C1 N2 Sn1 (space group R3̄m, no. 166) was studied in DFT-PBEsol, where its unit cell volume (hexagonal axes) equals 189.4 Å³ and its number of formula units Z equals 3.